Computed values

When OsGa2 (space group Fddd) is calculated with HSE06, the electronic permittivity is 19.9, the refractive index is 4.46, the birefringence is 0.497, the reflectance below the gap is 0.402 and the electronic polarisability is 8.73 Å³ per formula unit.